First-principles data

At the DFT-PBEsol level, Mg$_{3}$V$_{2}$O$_{8}$ (space group R$\bar{3}$m) shows a unit cell volume (hexagonal axes) of 427.5 Å³ and a number of formula units Z of 3.

According to r2SCAN+D3(BJ), Ni$_{10}$As$_{2}$Te$_{3}$Se (space group Amm2) has a unit cell volume of 496.1 Å³ and a number of formula units Z of 2.

According to DFT-PBE, MgReAs$_{2}$ (space group R3m) has a unit cell volume (hexagonal axes, Z = 3) of 291.1 Å³.

At the DFT-r2SCAN level, PtO2 (space group Pa-3) shows a unit cell volume of 119.0 Å³ and a number of formula units Z of 4.

At the DFT-r2SCAN level, PbCd3S4 (space group Cm) shows a unit cell volume (Z = 2) of 417.1 Å³.

According to rev-vdW-DF2, Mg$_{2}$ScCu (space group F$\bar{4}$3m) has a unit cell volume of 301.7 Å³ and a number of formula units Z of 4.

At the DFT-r2SCAN level, Ba3SrAg4 (space group Pmm2) shows a unit cell volume (8 atoms) of 282.5 Å³.

At the DFT-HSE06 level, AuAgS$_{4}$ (space group P2/c) shows a unit cell volume (Z = 2) of 256.4 Å³ and a volume per atom of 21.36 Å³.

According to PET-MAD-S 1.6 (machine-learned potential), TiTa$_{2}$Si$_{6}$ (space group C222) has a unit cell volume (18 atoms) of 253.8 Å³.

According to DFT-r2SCAN, Li$_{2}$IrSb (space group P4/nmm) has a unit cell volume (Z = 2) of 125.0 Å³ and a volume per atom of 15.63 Å³.

According to PET-OMat-S (machine-learned potential), Cu$_{2}$InAlO$_{4}$ (space group C2/m) has a unit cell volume (16 atoms) of 195.0 Å³.

According to optB86b-vdW, LiCuAl2Te4 (space group I-42m) has a unit cell volume (16 atoms) of 454.7 Å³.

At the DFT-r2SCAN level, tetragonal Ag₂HgSnTe₄ (space group I4̄2m) shows a unit cell volume (Z = 2) of 544.0 Å³.

According to DFT-PBEsol, MgCdZn$_{2}$S$_{4}$ (space group R3m) has a unit cell volume (hexagonal axes, 24 atoms) of 513.5 Å³ and a volume per atom of 21.39 Å³.

According to DFT-r2SCAN, LaAg2In (space group Fm-3m) has a unit cell volume of 373.8 Å³ and a number of atoms in the cell of 16.

According to DFT-HSE06, Ca2MgTeO6 (space group R3) has a unit cell volume (hexagonal axes, 30 atoms) of 379.5 Å³.